{"formula": "RbGaMo2O8", "sg": "P-3m1", "xc": "r²SCAN", "conduction-band density-of-states effective mass [m_0]": 9.0, "300 K effective density of conduction-band states NC [cm⁻³]": 6.8e+20, "energy separation to the next conduction band [eV]": 0.07, "effective mass of holes [m_0]": 3.7, "effective hole mass for density of states calculations [m_0]": 7.5, "valence band effective density of states Nv at 300 K [cm⁻³]": 5.2e+20}
{"formula": "Na3NdTm2Se6", "sg": "C2/m", "xc": "r2SCAN+rVV10", "conduction-band density-of-states effective mass [m_0]": 1.3, "300 K effective density of conduction-band states NC [cm⁻³]": 3.8e+19, "energy separation to the next conduction band [eV]": 0.36, "effective mass of holes [m_0]": 0.80, "effective hole mass for density of states calculations [m_0]": 1.5, "valence band effective density of states Nv at 300 K [cm⁻³]": 4.4e+19}
{"formula": "Cs6MgCl8", "sg": "Fm-3m", "xc": "r2SCAN+rVV10", "conduction-band density-of-states effective mass [m_0]": 0.57, "300 K effective density of conduction-band states NC [cm⁻³]": 1.1e+19, "energy separation to the next conduction band [eV]": 1.18, "effective mass of holes [m_0]": 3.1, "effective hole mass for density of states calculations [m_0]": 10, "valence band effective density of states Nv at 300 K [cm⁻³]": 8.4e+20}
{"formula": "AlTeS3", "sg": "P21/c", "xc": "r2SCAN+rVV10", "conduction-band density-of-states effective mass [m_0]": 2.2, "300 K effective density of conduction-band states NC [cm⁻³]": 8.4e+19, "energy separation to the next conduction band [eV]": 0.00, "effective mass of holes [m_0]": 0.28, "effective hole mass for density of states calculations [m_0]": 2.6, "valence band effective density of states Nv at 300 K [cm⁻³]": 1.1e+20}
{"formula": "Dy3CuSnS7", "sg": "P63", "xc": "r²SCAN", "conduction-band density-of-states effective mass [m_0]": 1.4, "300 K effective density of conduction-band states NC [cm⁻³]": 4.2e+19, "energy separation to the next conduction band [eV]": 0.32, "effective mass of holes [m_0]": 1.3, "effective hole mass for density of states calculations [m_0]": 1.9, "valence band effective density of states Nv at 300 K [cm⁻³]": 6.6e+19}
{"formula": "Rb2BiCo3F12", "sg": "C2/m", "xc": "r2SCAN+U", "conduction-band density-of-states effective mass [m_0]": 5.8, "300 K effective density of conduction-band states NC [cm⁻³]": 3.5e+20, "energy separation to the next conduction band of the same spin [eV]": 0.22, "ΔE from CBM to opposite-spin CBM [eV]": 2.64, "effective mass of holes [m_0]": 11, "effective hole mass for density of states calculations [m_0]": 7.8}
{"formula": "Cs2TaNiSe4", "sg": "C2/c", "xc": "r2SCAN+rVV10", "conduction-band density-of-states effective mass [m_0]": 12, "300 K effective density of conduction-band states NC [cm⁻³]": 9.8e+20, "energy separation to the next conduction band of the same spin [eV]": 0.00, "ΔE from CBM to opposite-spin CBM [eV]": 1.05, "effective mass of holes [m_0]": 7.0, "effective hole mass for density of states calculations [m_0]": 6.0}
{"formula": "KTe3O6F", "sg": "R-3", "xc": "r²SCAN", "conduction-band density-of-states effective mass [m_0]": 4.3, "300 K effective density of conduction-band states NC [cm⁻³]": 2.2e+20, "energy separation to the next conduction band [eV]": 0.28, "effective mass of holes [m_0]": 2.4, "effective hole mass for density of states calculations [m_0]": 4.0, "valence band effective density of states Nv at 300 K [cm⁻³]": 2e+20}
{"formula": "Cs3SrCu2Br9", "sg": "P-3m1", "xc": "r2SCAN+rVV10", "conduction-band density-of-states effective mass [m_0]": 2.0, "300 K effective density of conduction-band states NC [cm⁻³]": 7.2e+19, "energy separation to the next conduction band of the same spin [eV]": 0.00, "effective mass of holes [m_0]": 1.5, "effective hole mass for density of states calculations [m_0]": 2.8, "valence band effective density of states Nv at 300 K [cm⁻³]": 1.2e+20}
{"formula": "Li4PbPtO6", "sg": "C2", "xc": "r²SCAN", "conduction-band density-of-states effective mass [m_0]": 0.78, "300 K effective density of conduction-band states NC [cm⁻³]": 1.7e+19, "energy separation to the next conduction band [eV]": 1.19, "effective mass of holes [m_0]": 3.0, "effective hole mass for density of states calculations [m_0]": 6.8, "valence band effective density of states Nv at 300 K [cm⁻³]": 4.4e+20}
{"formula": "Ag2NpO2(PO4)2", "sg": "C2/m", "xc": "r²SCAN", "conduction-band density-of-states effective mass [m_0]": 8.5, "300 K effective density of conduction-band states NC [cm⁻³]": 6.3e+20, "energy separation to the next conduction band of the same spin [eV]": 0.00, "ΔE from CBM to opposite-spin CBM [eV]": 1.41, "effective hole mass for density of states calculations [m_0]": 28, "valence band effective density of states Nv at 300 K [cm⁻³]": 3.8e+21}
{"formula": "BaSrNbWO6", "sg": "F-43m", "xc": "r2SCAN+U", "conduction-band density-of-states effective mass [m_0]": 1.6, "300 K effective density of conduction-band states NC [cm⁻³]": 4.9e+19, "energy separation to the next conduction band of the same spin [eV]": 0.72, "effective mass of holes [m_0]": 1.4, "effective hole mass for density of states calculations [m_0]": 2.9, "valence band effective density of states Nv at 300 K [cm⁻³]": 1.2e+20}
{"formula": "CsMgNiCl6", "sg": "C2", "xc": "r2SCAN+U+rVV10", "conduction-band density-of-states effective mass [m_0]": 11, "300 K effective density of conduction-band states NC [cm⁻³]": 9.6e+20, "energy separation to the next conduction band of the same spin [eV]": 1.77, "effective mass of holes [m_0]": 15, "effective hole mass for density of states calculations [m_0]": 12, "valence band effective density of states Nv at 300 K [cm⁻³]": 1.1e+21}
{"formula": "BaAs2S4", "sg": "Cc", "xc": "r2SCAN+rVV10", "conduction-band density-of-states effective mass [m_0]": 1.7, "300 K effective density of conduction-band states NC [cm⁻³]": 5.6e+19, "energy separation to the next conduction band [eV]": 0.13, "effective mass of holes [m_0]": 2.7, "effective hole mass for density of states calculations [m_0]": 2.7, "valence band effective density of states Nv at 300 K [cm⁻³]": 1.1e+20}
{"formula": "BaSmCl5", "sg": "C2/c", "xc": "r2SCAN+rVV10", "conduction-band density-of-states effective mass [m_0]": 2.4, "300 K effective density of conduction-band states NC [cm⁻³]": 9.3e+19, "energy separation to the next conduction band [eV]": 0.08, "effective mass of holes [m_0]": 1.5, "effective hole mass for density of states calculations [m_0]": 1.5, "valence band effective density of states Nv at 300 K [cm⁻³]": 4.7e+19}
{"formula": "Na2FeSnF6", "sg": "P1", "xc": "r2SCAN+U", "conduction-band density-of-states effective mass [m_0]": 0.54, "300 K effective density of conduction-band states NC [cm⁻³]": 9.9e+18, "energy separation to the next conduction band of the same spin [eV]": 2.19, "ΔE from CBM to opposite-spin CBM [eV]": 0.14, "effective mass of holes [m_0]": 28, "effective hole mass for density of states calculations [m_0]": 14}